Calculated properties

r²SCAN gives C10N2SeF6 (space group P2_1, no. 4) an ε∞ (r2SCAN) of 3.19.